DFT results

[DFT-r2SCAN] Nb5Rh4Ir (space group P4/mmm): mean interband ε2 from 800 to 2500 nm = 24
[DFT-r2SCAN] Cu5Au2 (space group C2/m): mean interband ε2 from 800 to 2500 nm = 13
[DFT-r2SCAN] orthorhombic Al10Ru2Sc (space group Cmcm): mean interband ε2 from 800 to 2500 nm = 35
[DFT-r2SCAN] cuprostibite (dicopper antimonide): mean interband ε2 from 800 to 2500 nm = 24
[r2SCAN+rVV10] tetragonal SnYSe (space group I4/mmm): mean interband ε2 from 800 to 2500 nm = 6.3
[DFT-r2SCAN] tetragonal Al6VTi (space group P4/mmm): mean interband ε2 from 800 to 2500 nm = 23
[DFT-r2SCAN] Pd8PtBi2 (space group Immm): mean interband ε2 from 800 to 2500 nm = 59
[DFT-r2SCAN] orthorhombic InZnCa3 (space group Cmcm): mean interband ε2 from 800 to 2500 nm = 34
[DFT-r2SCAN] Sc3RhZn3Ge2 (space group P-62m): mean interband ε2 from 800 to 2500 nm = 30
[DFT-r2SCAN] rhombohedral Hf8C4N (space group R-3m): mean interband ε2 from 800 to 2500 nm = 28
[DFT-r2SCAN] trigonal In3Au4Y2 (space group P-3m1): mean interband ε2 from 800 to 2500 nm = 64
[DFT-r2SCAN] tetragonal Pt9ScSb2 (space group P4/mmm): mean interband ε2 from 800 to 2500 nm = 26
[DFT-r2SCAN] monoclinic Ru3NiP4 (space group Pm): mean interband ε2 from 800 to 2500 nm = 21
[DFT-r2SCAN] hexagonal Sn3Pt2NiSc3 (space group P-62m): mean interband ε2 from 800 to 2500 nm = 24
[DFT-r2SCAN] hexagonal SnAu2Ba2P (space group P-6m2): mean interband ε2 from 800 to 2500 nm = 11
[DFT-r2SCAN] tetragonal Pt6TaY (space group P4/mmm): mean interband ε2 from 800 to 2500 nm = 21
[DFT-r2SCAN] tetragonal RuEuGe (space group P4/nmm): mean interband ε2 from 800 to 2500 nm = 22
[DFT-r2SCAN] tetragonal InZnY4 (space group P4/mmm): mean interband ε2 from 800 to 2500 nm = 29
[DFT-r2SCAN] hexagonal In3Pd2Ca3Ge (space group P-62m): mean interband ε2 from 800 to 2500 nm = 39
[DFT-r2SCAN] orthorhombic InZnZrMg (space group Pmmm): mean interband ε2 from 800 to 2500 nm = 21
[DFT-r2SCAN] monoclinic RuNb2Te4 (space group C2/m): mean interband ε2 from 800 to 2500 nm = 23
[DFT-r2SCAN] trigonal ordered LaAuSn0.5Si0.5 (space group P3m1): mean interband ε2 from 800 to 2500 nm = 28
[r2SCAN+rVV10] monoclinic RhPtS4 (space group C2/m): mean interband ε2 from 800 to 2500 nm = 15
[r2SCAN+rVV10] Y4GeSb2Te (space group P2/m): mean interband ε2 from 800 to 2500 nm = 12